At the r2SCAN meta-GGA level, rhombohedral Sn₂Al₃Nb₁₅ (space group R32) shows a magnetic moment of 0.00 μB/formula unit.
According to r2SCAN meta-GGA, rhombohedral YNaTe₂ (space group R3̄m) has a total magnetic moment of 0.00 μB/formula unit.
At the HSE06 hybrid DFT level, tetragonal FeMnTa₂ (space group P4/mmm) shows a net magnetic moment of 1.01 μB/formula unit.
At the r2SCAN meta-GGA level, hexagonal VB₂ shows a total spin moment of 0.00 μB/formula unit.
According to r2SCAN meta-GGA, Ti2MnIr2CuGa2 (space group P-4m2) has a net moment of 0.00 μB/formula unit.
At the r2SCAN meta-GGA level, NaTaWN4 (space group Pna21) shows a magnetic moment of 0.00 μB/formula unit.
According to DFT-LDA, orthorhombic NiCo₂Fe₃ (space group Cmmm) (remark: another spin order may be lower) has a net moment per formula unit of 12.33 μB.
At the PBE0 level, triclinic Hf₁₅BaO₃₁ (space group P1) shows a magnetic moment of 0.00 μB/formula unit.